Computed values

Formula, Symmetry, Functional, Result
WSiC₂, P4̄m2, GGA-PBEsol, unit-cell volume 46.84 Å³; number of formula units Z 1
Ba4CuAgAu2O8, I4/mmm, MACE-MPA-0 (machine-learned potential), unit-cell volume (Z = 2) 588.8 Å³; volume per atom 18.40 Å³
Na₂LiTlTe₃, P4/mmm, MACE-MPA-0 (machine-learned potential), unit-cell volume 244.9 Å³; number of formula units Z 1; volume per atom 34.98 Å³
NiBeSi, P4/nmm, r²SCAN, unit-cell volume (Z = 2) 63.30 Å³
CuCoMnO₄, Imma, r²SCAN, unit-cell volume (28 atoms) 269.1 Å³
MoAl₅, P6₃22, HSE, unit-cell volume (12 atoms) 181.9 Å³
Mn₂Fe(CN)₆ (manganese(II) hexacyanoferrate(II)), P3̄1m, r²SCAN, unit-cell volume 199.3 Å³; number of formula units Z 1; volume per atom 13.29 Å³
Sc5IrZn4, P4/mmm, MACE-MPA-0 (machine-learned potential), unit-cell volume (Z = 1) 182.1 Å³; volume per atom 18.21 Å³